| Compound | Case | Functional | Calculated excess of the least direct gap over the band gap with spin-orbit coupling [eV] |
|---|---|---|---|
| antiperovskite Mg₃SbN | gap: HSE06, wavelength: 589, thickness: 500 | HSE06 (with PBE's spin-orbit coupling added) | 0.15 |